{"formula": "La4SbP2Te", "sg": "P2/m, monoclinic", "case": "lattice fixed to that of La4SbP2Se", "xc": "PET-OMAD-S (machine-learned potential)", "bulk modulus [GPa]": 77}